r²SCAN+U gives CaW2O6 (C2/m, #12) a phonon entropy Sph(50 K) of 16.2 J/(mol K), a phonon entropy Sph(100 K) of 49.5 J/(mol K), a phonon entropy Sph(200 K) of 119.7 J/(mol K), a phonon entropy Sph(298 K) of 180.0 J/(mol K), a phonon entropy Sph(600 K) of 313.2 J/(mol K) and a phonon entropy Sph(1000 K) of 422.1 J/(mol K).

DFT (r2SCAN) predicts that SrBOF3 (P2_1/c, #14) has a phonon entropy Sph(50 K) of 9.6 J/(mol K), a phonon entropy Sph(100 K) of 34.8 J/(mol K), a phonon entropy Sph(200 K) of 82.8 J/(mol K), a phonon entropy Sph(298 K) of 121.2 J/(mol K), a phonon entropy Sph(600 K) of 205.2 J/(mol K) and a phonon entropy Sph(1000 K) of 275.4 J/(mol K).